First-principles data

Q: What does DFT (PBEsol) give for Al₆Ag₅InTi₄ [Fmmm]?
A: The cell volume (64 atoms) is 1040 Å³.

Task: estimate the r2SCAN meta-GGA result for NbSrNO₂ [P4mm].
Answer: cell volume (5 atoms) 69.97 Å³

Task: estimate the r2SCAN meta-GGA result for HfPt2Zn [Pmmn].
Answer: cell volume (8 atoms) 127.7 Å³

Task: estimate the DFT (PBEsol) result for TiCuGe [I4/mmm].
Answer: cell volume (12 atoms) 170.1 Å³ and volume per atom 14.18 Å³